DFT results

Within r²SCAN, Sc8CoAl2 (#71) is found to have a stiffness coefficient c44 of 30.4 GPa, a stiffness coefficient c55 of 55.9 GPa and a stiffness coefficient c66 of 40.6 GPa.
glassy As17Sb23P9Se51 (at.%) was studied in r2SCAN with HSE06's shift (remark: a learned potential made the glass; this method failed a lab check: Tauc gap, between like materials), where its calculated E_Tauc equals 1.223 eV.
Within r2SCAN shifted to the HSE06 gap, SrCuF6 (#2) is found to have a static index of refraction (electronic only) of 2.01, a high-frequency relative permittivity of 4.03, a real part of the complex refractive index at 589 nm of 2.00, a long-wavelength birefringence of 0.252, a birefringence (λ = 589 nm) of 0.160 and a lowest photon energy with direct absorption coefficient α_dir ≥ 1 μm⁻¹ of 1.95 eV.
Within GGA-PBEsol, MgLaAgSi2 (#119) is found to have a ΔEf of -0.52 eV per atom.
Free holes in YNb3S6 (#193) was studied in HSE06 with spin–orbit coupling, where its maximum power factor per unit relaxation time (PF/τ) at 300 K equals 5.2 ×10¹⁰ W/(m K² s), its maximum power factor per unit relaxation time (PF/τ) at 600 K equals 17 ×10¹⁰ W/(m K² s) and its maximum power factor per unit relaxation time (PF/τ) at 900 K equals 33 ×10¹⁰ W/(m K² s).
The (110) surface of TiMnPtAl (F-43m) (8.5 Å film) was studied in r²SCAN, where its maximum atom-resolved spin moment equals 4.222 μ_B.
Within r2SCAN+rVV10, glassy (In2O3)0.905(SiO2)0.095 (remark: a learned potential made the glass) is found to have a k_min(300 K) in the Cahill-Pohl model of 0.89 W/mK, a high-temperature minimum thermal conductivity (Cahill model) of 0.99 W/mK, a longitudinal sound velocity of 4.99 km s⁻¹ and a transverse sound velocity vt of 2.50 km s⁻¹.
potassium hexaiodorhenate (K2ReI6) (#14) (at 300 K) was studied in r2SCAN+rVV10, where its lattice thermal conductivity (kL) equals 0.34 W/mK, its isotopically pure κph equals 0.35 W/mK, its lattice thermal conductivity at a crystallite size of 100 nm equals 0.30 W/mK, its thermal diffusivity due to phonons equals 0.33 mm²/s, its volumetric specific heat at constant volume equals 1.06 MJ/(m³ K) and its heat-capacity-weighted relative anharmonic linewidth (% of phonon frequency) equals 6.9.
KCuPdO2 (#74) was studied in r²SCAN, where its formation energy relative to the convex hull equals 35 meV per atom, its energy of cohesion equals 3.80 eV per atom and its calculated density equals 4.77 g/cm^3.
Within LDA, a two-dimensional crystal of lead cyanamide (PbCN2) (#62) (2 layers) is found to have a cleavage energy Ecl of 0.52 J/m².
Within r²SCAN, La8Ru3Rh2 (#12) is found to have a D(EF) of 0.33 per eV per atom.
Nb2Pd9Bi (#123) was studied in r²SCAN, where its Drude plasma frequency equals 2.65 eV, its root mean square (RMS) electron velocity on the Fermi surface equals 2.62 ×10⁵ m/s, its product of resistivity and mean free path equals 22.4 ×10⁻¹⁶ Ω m², its ħω_p,min equals 1.97 eV, its max. plasma freq. equals 2.93 eV and its ρλ product along the best axis equals 18.6 ×10⁻¹⁶ Ω m².
YCuSnS3 (#11) (+3% biaxial strain in the (001) plane) was studied in HSE, where its calculated direct gap Eg,dir equals 2.319 eV, its strain energy Es equals 9.381 meV per atom and its mean in-plane stress σ∥ (positive = tensile) equals 2.156 GPa.
C14H11EuN2O11 (#2) was studied in r2SCAN+rVV10, where its m* of holes at 19° from the normal to (100) equals 18 m0 and its hole effective mass at 19° from the b axis equals 20 m0.
Within r²SCAN, Ag5ScF8 (#5) is found to have a K0 of 59 GPa.
Zr2Ti4Co3N3 (#15) was studied in r²SCAN, where its maximum ρλ over the transport axes equals 53.4 ×10⁻¹⁶ Ω m².
Cs2Sn3Sb2S10 (#14) was studied in r2SCAN+rVV10, where its average self-force constant of Cs equals 30 N/m, its average self-force constant of Sn equals 201 N/m, its average self-force constant of Sb equals 157 N/m and its average self-force constant of S equals 114 N/m.
Within r2SCAN+rVV10, Y2ZnSb (#38) is found to have a K0 of 73 GPa.
Within r²SCAN, YbCmV2O8 (#119) is found to have a volume per atom of 13.6 A^3/atom.
Substitutional cobalt on the hafnium site in ordered Hf0.75Zr0.25O2 (#121) (site 4d at 0 0.5 0.25) was studied in HSE (remark: further charges may be stable), where its photoluminescence linewidth at 300 K for recombination of a conduction-band electron with the defect in charge state -1 equals 0.72 eV.
the Ga0.25Al0.75P/Al0.25Ga0.75As0.1875P0.8125 heterojunction, coherently strained to (001)-oriented GaP was studied in HSE06 with spin–orbit coupling, where its band offset CBM(second layer) − CBM(first layer) equals 0.302 eV, its band offset VBM(first layer) − VBM(second layer) equals -0.456 eV, its calculated band gap Eg of the first layer equals 2.206 eV and its calculated band gap Eg of the second layer equals 2.052 eV.
RbCuGaF6 (#5) was studied in r2SCAN shifted to the HSE06 gap, where its n (λ = 589 nm, E at 37° to c) equals 1.37, its refractive index at 589 nm for light polarized at 39° to a equals 1.39 and its refractive index for 589 nm light polarised parallel to the b-axis equals 1.41.
KReF8 (#129) was studied in r²SCAN, where its valence-band hole effective mass within the ab plane equals 12 m0.
Ni on Cu's site in CuAlS2 (P-4m2) (in the growth that favours it most) was studied in r2SCAN with HSE06 band edges, where its formation energy for EF in the middle of the band gap equals 0.38 eV.
Within r²SCAN, Bi2Si3O9 (#176) (+2.4% uniaxial strain along [1-100]) is found to have a direction-averaged hole mass mh (harmonic mean) of 2.114 m0, a strain energy Es of 2.708 meV per atom and a uniaxial stress σ (positive in tension) of 2.843 GPa.
Within GGA-PBEsol, Ga3AlBSb5 (#160) is found to have an elastic modulus C33 of 125.4 GPa, an elastic modulus C44 of 30.20 GPa, a Hill-averaged Poisson ratio of 0.258, a Vickers hardness (empirical model) of 5.034 GPa, an aggregate compressional wave velocity VP of 4.363 km s⁻¹ and a S-wave velocity of the polycrystalline material of 2.493 km s⁻¹.
Within HSE, RbGeCl2F (#11) is found to have a calculated Eg of 5.29 eV.
Within HSE, C14H12MnN2O4S (#2) is found to have a calculated minimum direct band gap of 3.03 eV.
Within r²SCAN, Li3CeU2S6 (#12) is found to have a calculated SOC-corrected band gap of 0.00 eV.
Within r²SCAN, Nb3Al3C (#227) is found to have a superconducting energy gap of 0.35 meV, a relative variation of the superconducting energy gap Δ of 67 %, a London penetration depth λL of 91 nm, a superconducting coherence length of 120 nm, an electronic specific heat coefficient γ including electron-phonon enhancement of 10 mJ/(K² mol of formula units) and a DOS at EF summed over both spin channels of 0.41 per eV per atom.
MgAu14Sn (#38) was studied in r²SCAN, where its Drude plasma frequency equals 5.81 eV, its root mean square (RMS) electron velocity on the Fermi surface equals 8.77 ×10⁵ m/s, its product of resistivity and mean free path equals 13.8 ×10⁻¹⁶ Ω m², its ħω_p,min equals 5.54 eV, its max. plasma freq. equals 6.02 eV and its ρλ product along the best axis equals 13.2 ×10⁻¹⁶ Ω m².
Sr3Mg4In2 (#12) was studied in r²SCAN, where its imaginary part of the interband dielectric function at 3 eV equals 11 and its imaginary part of the interband dielectric function at 5 eV equals 2.4.